| compound | symmetry | system | theory | remark | result |
|---|---|---|---|---|---|
| Rh5Ga4Al | P4/mmm | - | DFT (r2SCAN) | - | reflectance at 450 nm 47 %; reflectance at 550 nm 45 %; reflectance at 633 nm 43 %; reflectance at 650 nm 43 % |
| monoclinic La3AlCrS7(10-1) slab | No. 4 | S-terminated, with S and La beneath, from the bulk band edges | hybrid DFT (HSE06) | - | E_vac − E_CBM 3.4 eV |
| triclinic K3H3BrCl2I3 | No. 1 | - | DFT (PBEsol) | - | relative permittivity εr (electronic contribution, averaged over directions) 2.668; isotropically averaged refractive index n(λ → ∞) 1.633 |
| MnFeHfSi2 | I-4m2 | - | DFT (PBEsol) | without LO-TO splitting | highest optical phonon frequency at Γ 503 cm-1 |
| CuSe2 on SiGe(110) | - | - | DFT (r2SCAN) | - | interfacial energy per unit area (γ_int) 0.20 J/m2 |
| YMnGe | P4/nmm | - | MACE-MPA-0 (machine-learned potential) | - | ΔEf -0.6 eV per atom |
| cubic ordered In0.25Ga0.75As | No. 221 | - | DFT (PBEsol) | doubtful: the cell and its end members may not have kept one structure | ΔH_mix relative to InAs (Fm-3m) and GaAs (Fm-3m) 32.92 meV per atom |
| MgZr8 | Cmcm | (221) surface | DFT (r2SCAN) | - | E_surf 1.7 J/m2 |
| monoclinic BaWF7 | No. 14 | - | r2SCAN+U shifted to the HSE06 gap | - | calculated blueshift of the absorption onset from the bandgap 1.59 eV; absorption threshold for vertical transitions at α = 10 μm⁻¹ 6.42 eV; coefficient of direct absorption for 589 nm light 0.00 per μm; theoretical maximum power conversion efficiency of a 0.5 μm thick solar cell from direct absorption 1.9 % |
| orthorhombic LaAu3Al3 | No. 59 | - | DFT (r2SCAN) | - | Im ε_inter at ħω = 3 eV 14; Im ε_inter at ħω = 5 eV 7.3 |
| cubic Na(110)/monoclinic MoTe2(001) interface | - | - | r2SCAN+rVV10 | - | interfacial work of separation 0.872 J/m2; shortest film–substrate distance 3.04 angstrom; contact potential difference Φ(Na) − Φ(MoTe2) -1.77 eV |
| trigonal Sn6GeSi5 | No. 156 | neutral missing Sn atom (V_Sn) (site 5 of 6), supercell size: 36 atoms, reference: pure elements | MACE-MPA-0 (machine-learned potential) | - | E_f 2.5 eV |